First-principles data

crystal & symmetry & functional & result \\
\hline
Ba$_{2}$Ca$_{2}$MnCoN$_{4}$ & Cm, #8 & PBEsol & cell volume V 373.5 Å³; number of formula units Z 2; volume per atom 18.67 Å³ \\
NbPt$_{2}$SeTe$_{5}$ & P3m1, #156 & PBE+D3(BJ) & cell volume V (Z = 1) 218.5 Å³ \\
Hg$_{2}$SSe & P6$_{3}$mc, #186 & PBE & cell volume V 231.3 Å³; number of formula units Z 2 \\
NbCo$_{4}$Al$_{5}$ & P4/mmm, #123 & r²SCAN & cell volume V 123.1 Å³; number of atoms in the cell 10 \\